DFT results

MgGa2GeN4 (I-42m), Mg on Ga's site by DD-RSH-CAM (remark: further charges may be stable) → acceptor ionization energy (0/-1) 0.89 eV, transition level ε(0/-1) measured down from the CBM 3.06 eV
orthorhombic BaSrGa4O8 (Imm2, #44), n-type conduction by HSE06 + spin-orbit coupling → Seebeck coefficient S at T = 900 K and doping concentration 1e+18 cm⁻³ -510 μV K⁻¹, Seebeck coefficient S at T = 900 K and doping concentration 1e+19 cm⁻³ -314 μV K⁻¹, Seebeck coefficient S at T = 900 K and doping concentration 1e+20 cm⁻³ -137 μV K⁻¹
aluminum lanthanum yttrium oxynitride glass (Al0.82La0.1Y0.08O1.348N0.101) by r2SCAN+rVV10 (remark: a learned potential made the glass) → density 3.731 g/cm^3, Young's modulus 128 GPa, mean number of nearest neighbours around a cation 4.79, average bond distance 1.974 Å, formation energy relative to the pure elements -3.19 eV/atom
rhombohedral GaAl2B2As5 (R3m, #160) by PBEsol (remark: doubtful: the gap is so narrow that the bands may be inverted) → mh* (harmonic average over directions) 0.203 m0